Computed values

r2SCAN with HSE06 band edges run on monoclinic Cu6Zn3Sn3Se4S8 (Cm, no. 8), V_S center, 2a site, fractional coordinates 0.03, 0, 0.08, growth limit where the defect forms most readily (remark: further charges may be stable) finished: defect formation energy E^f for a mid-gap Fermi level = 1.20 eV